First-principles data

| Compound | Symmetry | Theory | Result |
|---|---|---|---|
| orthorhombic Au2Ag2TeSe | Cmm2 | DFT-LDA | unit cell volume 279.8 Å³; number of formula units Z 2 |
| PdPt2Al3 | P4/mmm | WC | conventional cell volume (6 atoms) 86.50 Å³ |
| tetragonal NiFe2Hf3 | P4/mmm | hybrid DFT (HSE06) | cell volume V (Z = 1) 93.43 Å³; volume per atom 15.57 Å³ |
| tetragonal Sr4NBiO | I4mm | DFT (r2SCAN) | volume of the unit cell 380.8 Å³; number of atoms in the cell 14; volume per atom 27.20 Å³ |
| monoclinic Mo2W2S7Se | Pm | PBE+D3(BJ) | cell volume V 211.9 Å³; number of atoms in the cell 12 |
| monoclinic Bi3Al2Ga3Sb2 | C2 | DFT-LDA | volume of the conventional unit cell (20 atoms) 591.0 Å³ |
| rhombohedral SnPbAs2 | R3m | PBE+D3(BJ) | cell volume V (hexagonal axes, 12 atoms) 405.0 Å³ |
| Pb3S2Se | Immm | PET-MAD-S 1.6 (machine-learned potential) | unit cell volume 332.1 Å³; number of atoms in the cell 12 |
| ZnSiO3 | Amm2 | revTPSS | volume of the conventional unit cell 132.0 Å³; number of atoms in the cell 10; volume per atom 13.20 Å³ |
| BiTiO3 | Pm-3m | DFT (PBEsol) | volume of the unit cell 60.16 Å³; number of atoms in the cell 5 |
| SiGe2S6 | Fdd2 | DFT (r2SCAN) | unit cell volume (72 atoms) 1977 Å³; volume per atom 27.46 Å³ |
| chalcopyrite zinc silicon arsenide | - | DFT (PBE) | unit cell volume 354.9 Å³; number of atoms in the cell 16 |
| tetragonal VTaCu6S8 | P-4m2 | DFT (PBEsol) | cell volume V (Z = 1) 310.6 Å³ |
| tetragonal GaInAg2S4 | I-4 | DFT (r2SCAN) | conventional cell volume (16 atoms) 368.6 Å³; volume per atom 23.04 Å³ |
| NaSrP | F-43m | DFT (r2SCAN) | volume of the unit cell (12 atoms) 348.2 Å³; volume per atom 29.01 Å³ |
| monoclinic MoV3C | C2/m | DFT (PBEsol) | cell volume V (20 atoms) 241.8 Å³; volume per atom 12.09 Å³ |